When Sr₃ZrMoO₇ (I4mm) is calculated with MACE-MPA-0 (machine-learned potential), the cell volume V is 357.9 Å³ and the number of formula units Z is 2.